compound	symmetry	functional	result
AgCuAl4	Cmmm	DFT (PBEsol)	unit cell volume 208.8 Å³; number of atoms in the cell 12
ZrPdGe	#11	r2SCAN meta-GGA	unit-cell volume (18 atoms) 308.5 Å³
NdTeF	#67	PET-OMat-S+D3(BJ) (machine-learned potential)	unit cell volume 262.9 Å³; number of atoms in the cell 12
CaH2GeO4	#122	DFT (PBEsol)	cell volume V 324.9 Å³; number of atoms in the cell 32; volume per atom 10.15 Å³
AgZn2GaSe4	#42	optPBE-vdW	unit cell volume 799.5 Å³; number of atoms in the cell 32
SbNS2Cl6	Immm	HSE06+D3	volume of the conventional unit cell 546.5 Å³; number of formula units Z 2; volume per atom 27.33 Å³
Ni3Ga	Pm-3m	DFT (PBEsol)	cell volume V 43.95 Å³; number of atoms in the cell 4
CuPt2S4	#10	HSE06+D3	conventional cell volume 240.7 Å³; number of formula units Z 2
Y2TeI4	#12	r2SCAN meta-GGA	unit cell volume 534.1 Å³; number of formula units Z 2
Sc3AlO	#221	MACE-MPA-0 (machine-learned potential)	unit cell volume 84.95 Å³; number of atoms in the cell 5
In3GaN4	#121	GFN1-xTB (tight binding)	volume of the conventional unit cell 256.8 Å³; number of atoms in the cell 16; volume per atom 16.05 Å³
AuScGeTe3	#160	r²SCAN+rVV10	conventional cell volume (hexagonal axes) 498.1 Å³; number of atoms in the cell 18